Simulation summary

According to hybrid DFT (HSE06), the sodium lanthanum antimonide Na6LaSb3 (Immm) has a unit cell volume (Z = 2) of 572.0 Å³. At the PET-OMAD-S (machine-learned potential) level, zircon-type LaPO4 shows a cell volume of 333.4 Å³ and a number of atoms in the cell of 24. At the r²SCAN+rVV10 level, the In-Sn-Bi compound In15SnBi4 (P4/mmm) shows a unit cell volume (20 atoms) of 545.2 Å³. At the PET-OMat-S (machine-learned potential) level, the Mg-Ag compound MgAg2 (Fd-3m) shows a unit-cell volume (Z = 8) of 477.1 Å³. At the r²SCAN-L level, Lu2SiGeO7 (Cm) shows a unit-cell volume (Z = 2) of 289.2 Å³. At the MACE-MPA-0 (machine-learned potential) level, the Pt-Ag-Cu compound PtAgCu4 (Pm) shows a conventional cell volume (6 atoms) of 81.96 Å³. At the DFT (PBE) level, cubic BAs (F-43m) shows a volume of the unit cell of 111.9 Å³ and a number of atoms in the cell of 8. At the DFT (r2SCAN) level, the Y-Pt-Ag-Sn compound Y2Pt3AgSn4 (P-4m2) shows a cell volume (10 atoms) of 219.7 Å³ and a volume per atom of 21.97 Å³. At the DFT (r2SCAN) level, the iridium osmium oxide Ir2OsO6 (Pbcn) shows a conventional cell volume (Z = 4) of 380.5 Å³. According to DFT (LDA), Zr2GeC MAX phase has a unit cell volume of 127.2 Å³, a number of atoms in the cell of 8 and a volume per atom of 15.90 Å³. At the DFT (r2SCAN) level, the potassium lithium protactinium sulfide K2Li2PaS4 (C2/m) shows a cell volume of 428.2 Å³ and a number of atoms in the cell of 18. At the r²SCAN+rVV10 level, the Ca-Cu-Ga compound Ca4Cu3Ga (Pmm2) shows a cell volume V (Z = 1) of 192.1 Å³.